compound & space group & case & theory & remark & result \\
\hline
Ba3TeSe2 & P-3m1 & at 600 K & r2SCAN+rVV10 & - & lattice thermal conductivity (k$_L$) 2.4 W/mK; lattice thermal conductivity without isotope scattering 2.4 W/mK; lattice thermal conductivity at a crystallite size of 100 nm 2.0 W/mK; phonon thermal diffusivity D$_{ph}$ 2.2 mm²/s; constant-volume heat capacity 1.08 MJ/(m³ K); heat-capacity-weighted anharmonic linewidth (% of frequency) 2.8 \\
triclinic In$_2$ZnSe$_3$S & P1, #1 & 300 K & r2SCAN+rVV10 & - & κ$_{ph}$ ∥ a 5.0 W/mK; lattice thermal conductivity along the b axis 5.1 W/mK; c-axis phonon thermal conductivity k$_{ph}$ 5.6 W/mK \\
trigonal AgScPo$_2$ & P$\bar{3}$m1, #164 & 300 K & r2SCAN+rVV10 & - & lattice thermal conductivity (k$_L$) 1.0 W/mK; lattice thermal conductivity without isotope scattering 1.0 W/mK; lattice thermal conductivity at a crystallite size of 100 nm 0.85 W/mK; phonon thermal diffusivity D$_{ph}$ 0.71 mm²/s; constant-volume heat capacity 1.44 MJ/(m³ K); heat-capacity-weighted anharmonic linewidth (% of frequency) 6.2 \\
monoclinic NdKGeS$_4$ & P2$_1$, #4 & 600 K & r2SCAN+rVV10 & - & lattice thermal conductivity (k$_L$) 0.56 W/mK; lattice thermal conductivity without isotope scattering 0.56 W/mK; lattice thermal conductivity at a crystallite size of 100 nm 0.51 W/mK; phonon thermal diffusivity D$_{ph}$ 0.36 mm²/s; constant-volume heat capacity 1.57 MJ/(m³ K); heat-capacity-weighted anharmonic linewidth (% of frequency) 7.5 \\
trigonal Ga$_2$Ca$_2$Se$_2$S$_3$ & P$\bar{3}$m1, #164 & 600 K & r2SCAN+rVV10 & - & lattice thermal conductivity (k$_L$) 4.5 W/mK; lattice thermal conductivity without isotope scattering 4.5 W/mK; lattice thermal conductivity at a crystallite size of 100 nm 3.4 W/mK; phonon thermal diffusivity D$_{ph}$ 2.6 mm²/s; constant-volume heat capacity 1.69 MJ/(m³ K); heat-capacity-weighted anharmonic linewidth (% of frequency) 2.5 \\
trigonal ZnCdSeS & P3m1, #156 & 300 K & r2SCAN & - & κ$_{ph}$ ∥ a 5.7 W/mK; lattice thermal conductivity along the b axis 5.7 W/mK; c-axis phonon thermal conductivity k$_{ph}$ 6.5 W/mK \\
BaWTeO5F2 & P21/c & at 300 K & r2SCAN & - & κ$_{ph}$ ∥ a 0.72 W/mK; lattice thermal conductivity along the b axis 1.0 W/mK; c-axis phonon thermal conductivity k$_{ph}$ 1.5 W/mK \\
D019 Mn3Ga & P63/mmc & at 300 K & r2SCAN & metallic, and in good metals electrons carry most of the heat; the lattice part leaves out scattering by electrons, so may be too high & lattice thermal conductivity (k$_L$) 13 W/mK; lattice thermal conductivity without isotope scattering 13 W/mK; lattice thermal conductivity at a crystallite size of 100 nm 10 W/mK; phonon thermal diffusivity D$_{ph}$ 4.6 mm²/s; constant-volume heat capacity 2.70 MJ/(m³ K); heat-capacity-weighted anharmonic linewidth (% of frequency) 0.76 \\